Computed values

Crystal & Space group & Method & Remark & Result \\
\hline
L12 PtAu$_{3}$ & Pm$\bar{3}$m & PW91 & - & unit cell volume 70.36 Å³; number of formula units Z 1 \\
Al$_{2}$YBiO$_{6}$ & Cm & GGA-PBEsol & - & unit cell volume 231.5 Å³; number of atoms in the cell 20 \\
WTiP$_{2}$Cl$_{2}$ & P$\bar{6}$m2 & rev-vdW-DF2 & - & unit-cell volume 103.7 Å³; number of atoms in the cell 6 \\
SrNb2O6 & P-31m & SevenNet-0 (machine-learned potential) & - & unit cell volume (9 atoms) 134.4 Å³ \\
lithium monoboride & P6$_{3}$/mmc & optB88-vdW & - & unit-cell volume (Z = 2) 43.33 Å³ \\
Y$_{3}$Zn$_{2}$Ga & C2/m & r2SCAN+SOC & - & cell volume 272.4 Å³; number of formula units Z 2 \\
Y$_{3}$Ag$_{4}$Ge$_{2}$Si$_{2}$ & Immm & r²SCAN & - & volume of the conventional unit cell 431.0 Å³; number of atoms in the cell 22 \\
ZnCd$_{5}$O$_{6}$ & P31m & SevenNet-0+D3(BJ) (machine-learned potential) & - & volume of the conventional unit cell (Z = 1) 189.5 Å³; volume per atom 15.79 Å³ \\
rubidium oxide & I4$_{1}$/amd & AM05 & - & volume of the unit cell (Z = 4) 342.0 Å³ \\
Cs$_{4}$Ni$_{2}$Ti$_{2}$O$_{9}$ & C2 & r2SCAN+U & - & unit cell volume (Z = 2) 588.5 Å³ \\
Hf$_{2}$CoAuSn$_{2}$ & R3m & GGA-PBEsol & - & cell volume (hexagonal axes) 358.5 Å³; number of atoms in the cell 18 \\
delafossite AgInO2 & R-3m & HSE & - & cell volume V (hexagonal axes) 177.6 Å³; number of atoms in the cell 12; volume per atom 14.80 Å³ \\
CoPt$_{2}$ & Immm & HSE & doubtful: the run may have ended in a false, metastable or unconverged electronic or spin state & cell volume 87.29 Å³; number of formula units Z 2 \\
Li$_{8}$PbCd$_{3}$Sn$_{4}$S$_{15}$ & Pm & r²SCAN & - & unit cell volume 733.1 Å³; number of formula units Z 1 \\
silver aluminum sulfide & P$\bar{4}$m2 & BEEF-vdW & - & volume of the unit cell 87.94 Å³; number of formula units Z 1; volume per atom 21.99 Å³ \\
RbKBr$_{2}$O$_{6}$ & R3m, rhombohedral & r²SCAN & - & cell volume V (hexagonal axes) 524.4 Å³; number of formula units Z 3 \\
Au$_{2}$Pd$_{3}$In & P$\bar{6}$m2 & SOGGA & - & cell volume V (Z = 1) 97.95 Å³ \\
Mg$_{2}$Zn$_{2}$S$_{3}$Te & P3m1 & PET-OMat-S (machine-learned potential) & - & unit cell volume 191.7 Å³; number of formula units Z 1; volume per atom 23.97 Å³ \\
Mg$_{2}$CuZnO$_{4}$ & Pmmm & MACE-MPA-0 (machine-learned potential) & - & unit cell volume (8 atoms) 78.32 Å³ \\
Sr$_{2}$IrPtO$_{6}$ & P$\bar{3}$m1 & GGA-PBEsol & - & conventional cell volume 138.3 Å³; number of atoms in the cell 10 \\
Ga$_{6}$InAs$_{3}$Sb$_{4}$ & R3m & GGA-PBE & - & cell volume V (hexagonal axes, Z = 3) 1186 Å³; volume per atom 28.24 Å³ \\
Pb5MgTe3Se3 & P4/mmm & HSE & - & volume of the unit cell 371.9 Å³; number of atoms in the cell 12; volume per atom 30.99 Å³ \\
Mg$_{3}$Cd$_{2}$ZnS$_{6}$ & P3m1 & r2SCAN+D3(BJ)-ATM & - & unit-cell volume (Z = 1) 273.3 Å³; volume per atom 22.77 Å³ \\
LaPt & Cmcm & optB86b-vdW & - & cell volume (Z = 4) 199.0 Å³ \\
TaNbP$_{2}$ & P3m1 & r²SCAN & - & cell volume V 78.94 Å³; number of atoms in the cell 4; volume per atom 19.73 Å³ \\
TaW$_{4}$Cr$_{4}$ & I4/mmm & r2SCAN+rVV10 & - & unit-cell volume 253.9 Å³; number of atoms in the cell 18 \\
CaNa$_{2}$I$_{4}$ & C2/m & GGA-PBEsol & - & conventional cell volume (14 atoms) 506.7 Å³; volume per atom 36.20 Å³ \\
NiMo & Pm$\bar{3}$m & SevenNet-0 (machine-learned potential) & - & cell volume V (2 atoms) 26.87 Å³ \\
W$_{2}$MoPt & Pmmm & HSE & - & cell volume V 62.11 Å³; number of formula units Z 1 \\
tungsten pentoxide & Cmmm & r2SCAN+U & - & unit-cell volume (14 atoms) 187.2 Å³ \\
barium monoferrite (BaFe$_{2}$S$_{4}$) & I4/m & SevenNet-l3i5 (machine-learned potential) & - & volume of the conventional unit cell 288.6 Å³; number of atoms in the cell 14 \\
Sn$_{3}$Pb$_{3}$STe$_{5}$ & Cm & r²SCAN & - & unit cell volume (24 atoms) 791.6 Å³ \\